compound & space group & functional & mean linear thermal expansion at 300 K by a learned potential [10⁻⁶/K] & mean linear thermal expansion from 300 to 1000 K by a learned potential [10⁻⁶/K] & mean Grüneisen parameter at 300 K by a learned potential & thermal pressure coefficient at 300 K by a learned potential [MPa/K] & thermal expansion along a at 300 K by a learned potential [10⁻⁶/K] & thermal expansion along b at 300 K by a learned potential [10⁻⁶/K] \\
\hline
CuBS$_{2}$ & I$\bar{4}$2d & a learned potential, quasi-harmonic to first order, on a structure that the potential relaxed and DFT didn't & 7.9 & 9.4 & 1.245 & 2.82 & 12.8 & 12.8 \\